DFT results

formula; symmetry; system; method; remark; surface energy [J/m2]
In6PSb5; C2; (100) surface, 6.8 Å film; DFT (LDA); doubtful: it includes the strain energy of another functional's geometry; 0.59
ZnMo₂O₄(110) slab; Fd3̄m; outermost layer a half-occupied layer of MoO₂, subsurface ZnMoO₂, MoO₂ and ZnMoO₂; r²SCAN+U; -; 1.94
half-Heusler HoNiBi(110) slab; -; 4.5 Å slab; CHGNet 0.3.0 (machine-learned potential); -; 0.58
PtNi2Cu3; P-6m2; (11-20) surface, 7.7 Å film; HISS; doubtful: it includes the strain energy of another functional's geometry; 0.51
FeCo₂B(210) slab; Pnma; -; DFT (r2SCAN); -; 2.74
Gd3Ga5O12; Ia-3d; (110) surface; r²SCAN+rVV10; -; 2.21
Sr2Ag2Ga; C2/c; (100) surface, 15.0 Å film; hybrid DFT (HSE06); doubtful: it includes the strain energy of another functional's geometry; 0.53
Mg₃Nb₆O₁₁(011̄2) slab; P3̄m1; -; DFT (r2SCAN); -; 1.76
ThCr2Si2-type TbFe₂Ge₂(100) slab; -; 5.9 Å slab; PET-OMat-S (machine-learned potential); -; 1.64
NaHgAs₇O₁₈(0001) slab; R3m; -; r²SCAN+rVV10; may be polar; 0.86
Cs2SnGeCl6; Fm-3m; (100) surface; DFT (r2SCAN); -; 0.14
ScW₂C₃(101̄2) slab; P6₃/mmc; -; DFT-PBEsol; -; 3.06